BiScO3 (Pnma) / r²SCAN / cell volume: 261.6 Å³ / number of atoms in the cell: 20
HfNb2Si2C5 (R3m) / PET-OMAD-S (machine-learned potential) / cell volume V (hexagonal axes): 386.6 Å³ / number of formula units Z: 3
TiMg (R-3m) / PET-MAD-S 1.6 (machine-learned potential) / conventional cell volume (hexagonal axes): 113.1 Å³ / number of formula units Z: 3
HgZnSeTe (R3m) / HSE / unit cell volume (hexagonal axes, 12 atoms): 349.0 Å³
LiPd4P2 (Cmmm) / r²SCAN / cell volume (14 atoms): 213.4 Å³
ordered CdSe0.5Te0.5 (Cm) / MACE-MPA-0 (machine-learned potential) / cell volume: 536.0 Å³ / number of atoms in the cell: 16
Y10FeIn3 (P63/mmc) / GGA-PBE / unit cell volume (28 atoms): 796.6 Å³
KTlH2I4 (I422) / GGA-PBEsol / volume of the conventional unit cell (16 atoms): 518.0 Å³
Na3Ag2AuC6 (C2/m) / MACE-MPA-0 (machine-learned potential) / conventional cell volume: 458.6 Å³ / number of atoms in the cell: 24
Li3Tl2Br5 (C2/m) / r²SCAN / volume of the unit cell (20 atoms): 556.4 Å³
YCoAlGa (Cmc21) / PET-OMat-S (machine-learned potential) / conventional cell volume (16 atoms): 280.8 Å³
W5Mo2N7 (P-6m2) / PET-OMat-S (machine-learned potential) / unit cell volume (14 atoms): 144.4 Å³